Computed values

[TPSS] cubic perovskite PbSnO3 (Pm-3m, cubic): conventional cell volume (5 atoms) = 69.17 Å³
[WC] matlockite-type BaFBr: conventional cell volume (6 atoms) = 144.5 Å³
[OFR2] Rh3Ga (Fm-3m, cubic): conventional cell volume (Z = 4) = 221.9 Å³
[PBE] Er3FeSi3 (C2/m, monoclinic): conventional cell volume = 535.9 Å³, number of atoms in the cell = 28
[r2SCAN] Li2CaMgF6 (P21): conventional cell volume (Z = 2) = 221.0 Å³
[r2SCAN+rVV10] VNi2Ag (P4/mmm): conventional cell volume = 50.38 Å³, number of formula units Z = 1
[r2SCAN] ReRh3 (P63/mmc): conventional cell volume = 110.8 Å³, number of atoms in the cell = 8
[r2SCAN+D3(BJ)-ATM] LuHAt2 (P63/mmc): conventional cell volume (Z = 2) = 220.5 Å³, volume per atom = 27.56 Å³
[PET-OMat-S (machine-learned potential)] Sr2SnS3 (C2/c, monoclinic): conventional cell volume = 657.7 Å³, number of formula units Z = 4
[r2SCAN] InGa2N3 (Cmc21): conventional cell volume = 303.6 Å³, number of atoms in the cell = 24
[MACE-MPA-0 (machine-learned potential)] SrRuAlO6 (P312, trigonal): conventional cell volume = 123.0 Å³, number of formula units Z = 1
[rVV10] C4N5Se3 (P-1, triclinic): conventional cell volume = 351.6 Å³, number of formula units Z = 2
[PBEsol] Zr6ZnSb2 (P-62m, hexagonal): conventional cell volume (9 atoms) = 191.7 Å³
[PET-OMat-S (machine-learned potential)] Li2BeZnSb2 (P-4m2, tetragonal): conventional cell volume (6 atoms) = 120.8 Å³
[vdW-DF3-opt2] ZrTiAg2Si4 (P4mm, tetragonal): conventional cell volume = 129.0 Å³, number of formula units Z = 1, volume per atom = 16.13 Å³
[r2SCAN] Cs4BeSeF4 (P3m1): conventional cell volume (10 atoms) = 270.1 Å³
[PBEsol] NiAg2CuSn2 (Immm): conventional cell volume (Z = 2) = 208.6 Å³, volume per atom = 17.39 Å³
[r2SCAN] Hf3N4 (P21/m): conventional cell volume = 190.0 Å³, number of formula units Z = 2
[r2SCAN] Cs4Au2PAs (Amm2, orthorhombic): conventional cell volume = 579.1 Å³, number of formula units Z = 2, volume per atom = 36.19 Å³
[r2SCAN+U+rVV10] AuCrF7 (P21): conventional cell volume = 245.0 Å³, number of atoms in the cell = 18
[r2SCAN+U] NbMo2O6 (P42nm, tetragonal): conventional cell volume (Z = 2) = 212.9 Å³
[r2SCAN] Mn24Al5 (I-43m, cubic): conventional cell volume = 784.7 Å³, number of atoms in the cell = 58
[r2SCAN] V5W4 (P-3m1, trigonal): conventional cell volume = 129.1 Å³, number of formula units Z = 1
[HISS] Co5Al4Sn (P4/mmm, tetragonal) (remark: doubtful: the cells may be in different spin or electronic states, so their differences needn't come from the stated change): conventional cell volume = 115.8 Å³, number of atoms in the cell = 10